Simulation summary

Q: What does r2SCAN with HSE06 band edges give for Mg_i in Mg2ZnS3 (space group Cc, monoclinic) (remark: further charges may be stable)?
A: The full width at half maximum of the emission band at 300 K for hole capture at charge 0 is 0.47 eV.

Task: estimate the r2SCAN with HSE06 band edges result for N on O's site in Sn(SeO3)2 (space group P21/c) (site 4e at 0.35 0.65 0.58).
Answer: spectral width of the emission at T = 300 K (e⁻ capture, initial q = 0) 0.67 eV

Task: estimate the r2SCAN with HSE06 band edges result for Cl_O in orthorhombic perovskite yttrium cobaltite (8d: 0.2, 0.55, 0.69).
Answer: full width at half maximum of the emission band at 300 K for hole capture at charge 0 0.32 eV

Q: What does r2SCAN with HSE06 band edges give for F_O in zircon (ZrSiO4)?
A: The full width at half maximum of the emission band at 300 K for hole capture at charge 0 is 0.66 eV.

Task: estimate the r2SCAN with HSE06 band edges result for S_Al in α-zinc thioaluminate.
Answer: full width at half maximum of the emission band at 300 K for hole capture at charge 0 0.48 eV

Task: estimate the r2SCAN with HSE06 band edges result for Ca on Zr's site in Ca2Zr3O8 (space group C2/m) (site 2a at 0 0 0) (remark: further charges may be stable).
Answer: spectral width of the emission at T = 300 K (e⁻ capture, initial q = -1) 0.69 eV

Q: What does r2SCAN with HSE06 band edges give for V_As in chalcopyrite BeGeAs2?
A: The spectral width of the emission at T = 300 K (e⁻ capture, initial q = 0) is 0.26 eV.

Task: estimate the r2SCAN with HSE06 band edges result for V_S in Zn4BeS5 (space group I-4m2, tetragonal) (Wyckoff site 2c, atomic coordinates 0, 0.5, 0.25).
Answer: spectral width of the emission at T = 300 K (e⁻ capture, initial q = +2) 0.52 eV